DFT results

r2SCAN with HSE06 band edges gives Cu in an interstitial position in cotunnite-type CaH₂ a (3+/2+) charge transition level above the VBM of 0.30 eV, a (3+/2+) charge transition level below the CBM of 3.75 eV, a (2+/1+) charge transition level above the VBM of 0.83 eV, a (2+/1+) charge transition level below the CBM of 3.22 eV, a (1+/1−) charge transition level above the VBM of 3.52 eV and a (1+/1−) charge transition level below the CBM of 0.53 eV.
DFT-r2SCAN predicts that a defect pair of Si-site vanadium and H in an interstitial position in 4H-CSi has a (2+/1+) charge transition level above the VBM of 0.55 eV, a (1+/0) charge transition level above the VBM of 1.05 eV, a (0/1−) charge transition level above the VBM of 1.75 eV and a (1−/2−) charge transition level above the VBM of 2.26 eV.
r2SCAN+rVV10 with HSE06 band edges predicts that a Pb antisite on the Na site in I₄Na₂Pb [Cmmm] has a (1−/2−) charge transition level above the VBM of 3.04 eV, a (1−/2−) charge transition level below the CBM of 0.53 eV, a (2−/3−) charge transition level above the VBM of 3.54 eV and a (2−/3−) charge transition level below the CBM of 0.03 eV.
DFT-HSE06 gives O vacancy in RbTmO2 [R-3m] (remark: further charges may be stable; 4f levels left out) a (2+/1+) charge transition level above the VBM of 2.66 eV, a (2+/1+) charge transition level below the CBM of 2.50 eV, a (1+/0) charge transition level above the VBM of 4.17 eV and a (1+/0) charge transition level below the CBM of 0.98 eV.
r2SCAN with HSE06 band edges gives F-site S in F₆PtZn [R3̄] a (2+/1+) charge transition level above the VBM of 0.17 eV, a (2+/1+) charge transition level below the CBM of 4.19 eV, a (1+/0) charge transition level above the VBM of 1.55 eV, a (1+/0) charge transition level below the CBM of 2.81 eV, a (0/1−) charge transition level above the VBM of 3.48 eV and a (0/1−) charge transition level below the CBM of 0.88 eV.
r2SCAN+rVV10 with HSE06 band edges predicts that interstitial Te in AgCuAl2Te4 [I-4] (remark: further charges may be stable) has a (1+/0) charge transition level above the VBM of 0.33 eV, a (1+/0) charge transition level below the CBM of 1.79 eV, a (0/2−) charge transition level above the VBM of 1.94 eV and a (0/2−) charge transition level below the CBM of 0.19 eV.
DFT-HSE06 gives interstitial H in monoclinic HfO2 [P21/c] a (1+/1−) charge transition level above the VBM of 4.03 eV and a (1+/1−) charge transition level below the CBM of 1.69 eV.
r2SCAN with HSE06 band edges predicts that N on S's site in Cu2CdGeTeS3 [Cm] (site 2a at 0.88 0 0.73) has a (0/1−) charge transition level above the VBM of 0.89 eV and a (0/1−) charge transition level below the CBM of 0.31 eV.
DFT-r2SCAN predicts that Zr on Hf's site in amorphous HfSiO4 (mean over sites) (remark: the same calculation in HSE06 failed its lab check; a learned potential made the glass) has a (1+/0) charge transition level above the VBM of 0.00 eV and a (0/1−) charge transition level above the VBM of 4.53 eV.
PBE0 gives a defect pair of Zr-site Al and Hf-site Si in ordered Hf₀.₅Zr₀.₅O₂ [Pc] (alloy in an ordered configuration) (remark: some electrons of Al_Zr–Si_Hf(-2) may be the host's own) a (1−/2−) charge transition level above the VBM of 5.56 eV.
DFT-HSE06 gives a W antisite on the Mg site in Mg₃N₄W [Pmn2₁] (Wyckoff site 4b, x = 0.25, y = 0.33, z = 0.5) a (4+/3+) charge transition level above the VBM of 0.88 eV, a (4+/3+) charge transition level below the CBM of 3.95 eV, a (3+/2+) charge transition level above the VBM of 1.60 eV, a (3+/2+) charge transition level below the CBM of 3.23 eV, a (2+/1+) charge transition level above the VBM of 2.16 eV and a (2+/1+) charge transition level below the CBM of 2.67 eV.
DFT-HSE06 predicts that interstitial H in Er3CuSnS7 [P63] (remark: 4f levels left out) has a (1+/1−) charge transition level above the VBM of 1.90 eV and a (1+/1−) charge transition level below the CBM of 0.58 eV.
DFT-HSE06 gives a defect pair of a N antisite on the B site and H in an interstitial position in hexagonal BN (remark: at or just beyond a band edge in HSE06) a (2+/1+) charge transition level above the VBM of -0.18 eV and a (2+/1+) charge transition level below the CBM of 5.73 eV.
r2SCAN with HSE06 band edges predicts that Er on Ca's site in orthorhombic CaTiO3 [Pnma] (remark: further charges may be stable; By its imaginary polar vibration the perfect crystal would distort at 0 K, and these numbers are for the undistorted form; 4f levels left out) has a (1+/0) charge transition level above the VBM of 3.92 eV and a (1+/0) charge transition level below the CBM of 0.00 eV.
r2SCAN with HSE06 band edges gives U-site Nb in Li₄O₅U [I4/m] a (0/1−) charge transition level above the VBM of 1.15 eV and a (0/1−) charge transition level below the CBM of 2.88 eV.
r2SCAN with HSE06 band edges gives S-site N in AlBeLa₃S₇ [P6₃] (Wyck. 6c, x/a = 0.08, y/b = 0.22, z/c = 0.55) a (1+/1−) charge transition level above the VBM of 0.95 eV and a (1+/1−) charge transition level below the CBM of 2.06 eV.
DFT-HSE06 gives C-site N in C₉H₂₁P [P1̄] (Wyckoff position 2i (0.22, 0.33, 0.44)) a (1+/0) charge transition level above the VBM of 2.47 eV, a (1+/0) charge transition level below the CBM of 3.14 eV, a (0/1−) charge transition level above the VBM of 3.05 eV and a (0/1−) charge transition level below the CBM of 2.56 eV.
DFT-HSE06 gives Sn-site vanadium in ordered CdSnAs₀.₅P₁.₅ [C2] a (0/1−) charge transition level above the VBM of 0.37 eV and a (0/1−) charge transition level below the CBM of 0.60 eV.
DFT-HSE06 gives Si-site P in Se₂Si [I4/mcm] a (1+/0) charge transition level above the VBM of 1.26 eV, a (1+/0) charge transition level below the CBM of 1.24 eV, a (0/1−) charge transition level above the VBM of 1.75 eV and a (0/1−) charge transition level below the CBM of 0.76 eV.
DFT-HSE06 predicts that N on Si's site in Ba3Ca2Si2N6 [C2/c] has a (1+/1−) charge transition level above the VBM of 1.53 eV, a (1+/1−) charge transition level below the CBM of 1.10 eV, a (1−/2−) charge transition level above the VBM of 2.57 eV and a (1−/2−) charge transition level below the CBM of 0.06 eV.
DFT-r2SCAN gives a defect pair of Sn-site Al and Sn-site In in rutile O₂Sn [P4₂/mnm] a (0/1−) charge transition level above the VBM of 0.00 eV and a (1−/2−) charge transition level above the VBM of 0.65 eV.
DFT-HSE06 predicts that As-site Al in As₂O₆S [P2₁2₁2] (remark: further charges may be stable) has a (0/1−) charge transition level above the VBM of 3.89 eV, a (0/1−) charge transition level below the CBM of 1.91 eV, a (1−/2−) charge transition level above the VBM of 4.52 eV and a (1−/2−) charge transition level below the CBM of 1.27 eV.
DFT-HSE06 gives Al-site Na in a-Al₂O₃ (arithmetic mean over sites) (remark: this method failed its lab check; a learned potential made the glass) a (0/1−) charge transition level above the VBM of 1.57 eV, a (0/1−) charge transition level below the CBM of 3.89 eV, a (1−/2−) charge transition level above the VBM of 1.43 eV, a (1−/2−) charge transition level below the CBM of 4.03 eV, a (0/2−) charge transition level above the VBM of 1.50 eV and a (0/2−) charge transition level below the CBM of 3.96 eV.
r2SCAN with HSE06 band edges gives Ti on Ta's site in Sr2InTaO6 [C2/m] (remark: further charges may be stable) a (0/1−) charge transition level above the VBM of 1.16 eV, a (0/1−) charge transition level below the CBM of 4.56 eV, a (1−/2−) charge transition level above the VBM of 5.42 eV and a (1−/2−) charge transition level below the CBM of 0.31 eV.